Computed values

- Ca2Au5Si3 (calcium gold silicide) [Cmc2_1, orthorhombic]: r2SCAN meta-GGA electronic DOS at the Fermi energy 0.33 per eV per atom
- V2Co3Ga2 intermetallic [R-3m, rhombohedral]: r2SCAN meta-GGA electronic DOS at the Fermi energy 0.37 per eV per atom
- Mo3Mn3C [Fd-3m]: r2SCAN meta-GGA electronic DOS at the Fermi energy 0.52 per eV per atom
- Ca4Ga2Si5 [P2/m]: r2SCAN meta-GGA electronic DOS at the Fermi energy 0.25 per eV per atom
- ScNi5P2 (scandium nickel phosphide) [Immm, orthorhombic]: r2SCAN meta-GGA electronic DOS at the Fermi energy 0.65 per eV per atom
- Y5FeAg2 [Pbam]: r2SCAN meta-GGA electronic DOS at the Fermi energy 0.83 per eV per atom
- YSc2Cu4Ge2Si2 [Immm]: r2SCAN meta-GGA electronic DOS at the Fermi energy 0.19 per eV per atom
- ScMg4Zn7 intermetallic [P3m1, trigonal]: r2SCAN meta-GGA electronic DOS at the Fermi energy 0.36 per eV per atom
- BaPtIn4 intermetallic [Pmma, orthorhombic]: r2SCAN meta-GGA electronic DOS at the Fermi energy 0.28 per eV per atom
- CaZrPt2 intermetallic [P4/mmm, tetragonal]: r2SCAN meta-GGA electronic DOS at the Fermi energy 0.57 per eV per atom
- Y3Sn2 intermetallic [P4/mbm, tetragonal]: r2SCAN meta-GGA electronic DOS at the Fermi energy 0.78 per eV per atom
- PdCu5Zn4 intermetallic [C2/m, monoclinic]: r2SCAN meta-GGA electronic DOS at the Fermi energy 0.29 per eV per atom
- Ho3Os4Ge13 (holmium osmium germanide) [Pm-3n, cubic]: r2SCAN meta-GGA electronic DOS at the Fermi energy 0.33 per eV per atom
- HfTi5Ru6 intermetallic [Immm, orthorhombic]: r2SCAN meta-GGA electronic DOS at the Fermi energy 0.19 per eV per atom
- BiHfGe2O8 [I-4m2, tetragonal]: r2SCAN meta-GGA electronic DOS at the Fermi energy 0.19 per eV per atom
- Y2AuZn7 intermetallic [P-4m2, tetragonal]: r2SCAN meta-GGA electronic DOS at the Fermi energy 0.51 per eV per atom
- LaPd2Bi [Pmmn]: r2SCAN meta-GGA electronic DOS at the Fermi energy 0.21 per eV per atom
- ScMgGe [Pnma]: r2SCAN meta-GGA electronic DOS at the Fermi energy 0.53 per eV per atom
- TiV2S6 [C2/m]: r2SCAN+rVV10 electronic DOS at the Fermi energy 0.24 per eV per atom
- Ba4PdSi3 (barium palladium silicide) [Pmm2, orthorhombic]: r2SCAN meta-GGA electronic DOS at the Fermi energy 0.44 per eV per atom
- CaYMn2O6 (calcium yttrium manganese oxide) [Pmn2_1, orthorhombic]: r2SCAN+U electronic DOS at the Fermi energy 0.15 per eV per atom
- MgZrZn4 [P6/mmm]: r2SCAN meta-GGA electronic DOS at the Fermi energy 0.30 per eV per atom
- Hf3NbSn2C2 (hafnium niobium tin carbide) [P3m1, trigonal]: r2SCAN meta-GGA electronic DOS at the Fermi energy 0.45 per eV per atom
- Sc2Rh3Sn intermetallic [P-3m1, trigonal]: r2SCAN meta-GGA electronic DOS at the Fermi energy 0.59 per eV per atom
- Cu2GaTe3 (copper gallium telluride) [Cc, monoclinic]: r2SCAN+rVV10 electronic DOS at the Fermi energy 0.40 per eV per atom
- Hf2Rh3In intermetallic [P-3m1, trigonal]: r2SCAN meta-GGA electronic DOS at the Fermi energy 0.75 per eV per atom
- Mg5Pd2Zn intermetallic [Pbam, orthorhombic]: r2SCAN meta-GGA electronic DOS at the Fermi energy 0.30 per eV per atom
- W2Co5Rh intermetallic [Amm2, orthorhombic]: r2SCAN meta-GGA electronic DOS at the Fermi energy 0.58 per eV per atom
- Nb2Co2Pd intermetallic [P4/mbm, tetragonal]: r2SCAN meta-GGA electronic DOS at the Fermi energy 0.56 per eV per atom
- Ti6ON5 [C2/m, monoclinic]: r2SCAN meta-GGA electronic DOS at the Fermi energy 0.49 per eV per atom
- TeSeBr [Cmcm]: r2SCAN+rVV10 electronic DOS at the Fermi energy 0.25 per eV per atom
- Fe3IrPt4 [Pmma]: r2SCAN meta-GGA electronic DOS at the Fermi energy 0.56 per eV per atom